Calculated properties

Ba4SnGeBi4 (space group Cm), biaxially strained by -1.2% in the (010) plane; DFT-r2SCAN; longest distance from Bi to its first shell of neighbours: 2.994 Å; strain normal to the (010) plane: 0.874 %